{"compound": "Nb5IrGa2", "space_group": "I4/mmm", "method": "GGA-PBEsol", "cell volume V [Å³]": 260.8, "number of formula units Z": 2}
{"compound": "CsCl-type CsH", "space_group": "Pm-3m", "method": "GGA-PBEsol", "conventional cell volume [Å³]": 51.59, "number of atoms in the cell": 2}
{"compound": "HfSnO4", "space_group": "P-4m2", "method": "SevenNet-l3i5 (machine-learned potential)", "conventional cell volume [Å³]": 70.11, "number of atoms in the cell": 6}
{"compound": "ZnHgSeTe", "space_group": "C2", "method": "PET-OMAD-S (machine-learned potential)", "volume of the unit cell [Å³]": 897.9, "number of atoms in the cell": 32}